First-principles data

When Cs2MoO2S2 (space group #15) is calculated with DFT-LDA (remark: doubtful: it relaxed to a cell whose proportions differ from the given one's by over 8%), the volume of the conventional unit cell (Z = 4) is 709.0 Å³.
We ran rev-vdW-DF2 on monoclinic Fe4Al13 and found that its volume of the conventional unit cell is 1454 Å³ and its number of atoms in the cell is 102.